According to HSE06+SOC, conduction electrons in TiMg4N4 [P-1, no. 2] has a peak τ-scaled power factor σS²/τ at 300 K of 3.0 ×10¹⁰ W/(m K² s), a peak τ-scaled power factor σS²/τ at 600 K of 8.2 ×10¹⁰ W/(m K² s) and a peak τ-scaled power factor σS²/τ at 900 K of 14 ×10¹⁰ W/(m K² s).

At the HSE06+SOC level, conduction electrons in Pb2O2HI [C2/m, no. 12] shows a maximum power factor per unit relaxation time (PF/τ) for Seebeck magnitudes ≥ 100 μV/K at 300 K of 5.1 ×10¹⁰ W/(m K² s).

At the HSE06+SOC level, holes in the valence band of MgLi2Br4 [Cmmm, no. 65] shows a peak τ-scaled power factor σS²/τ at 300 K of 13 ×10¹⁰ W/(m K² s), a peak τ-scaled power factor σS²/τ at 600 K of 30 ×10¹⁰ W/(m K² s) and a peak τ-scaled power factor σS²/τ at 900 K of 44 ×10¹⁰ W/(m K² s).

At the HSE06+SOC level, holes in the valence band of BeLiSb [P63mc, no. 186] shows a maximum power factor per unit relaxation time (PF/τ) for Seebeck magnitudes ≥ 100 μV/K at 300 K of 4.0 ×10¹⁰ W/(m K² s).

At the HSE06+SOC level, conduction electrons in SrAs2O6 [P-31m, no. 162] shows a peak τ-scaled power factor σS²/τ at 300 K of 2.8 ×10¹⁰ W/(m K² s), a peak τ-scaled power factor σS²/τ at 600 K of 7.7 ×10¹⁰ W/(m K² s) and a peak τ-scaled power factor σS²/τ at 900 K of 14 ×10¹⁰ W/(m K² s).

At the r2SCAN+SOC level, electrons in AgHg2AlTe4 [I-42m] (remark: The undoped crystal's own electrons and holes change the coefficient by 10 μV/K or more up to 10¹⁸ per cm³ at 600 K and up to 10¹⁸ at 900 K, and the second set's often at heavier doping and lower temperature too. Those values hang on the gap, and on giving electrons and holes the same relaxation time. r2SCAN usually makes a gap too narrow. HSE06 gives these bands a gap of 0.74 eV) shows a maximum power factor per unit relaxation time (PF/τ) for Seebeck magnitudes ≥ 100 μV/K at 300 K of 0.80 ×10¹⁰ W/(m K² s) and a maximum power factor per unit relaxation time (PF/τ) for Seebeck magnitudes ≥ 100 μV/K at 600 K of 2.6 ×10¹⁰ W/(m K² s).

According to HSE06+SOC, conduction electrons in Cu2YLaO2S2 [P4mm, no. 99] has a peak τ-scaled power factor σS²/τ at 900 K of 27 ×10¹⁰ W/(m K² s).

At the HSE06+SOC level, holes in the valence band of ScZnF5 [C2/c, no. 15] shows a peak τ-scaled power factor σS²/τ at 300 K of 9.7 ×10¹⁰ W/(m K² s), a peak τ-scaled power factor σS²/τ at 600 K of 14 ×10¹⁰ W/(m K² s) and a peak τ-scaled power factor σS²/τ at 900 K of 14 ×10¹⁰ W/(m K² s).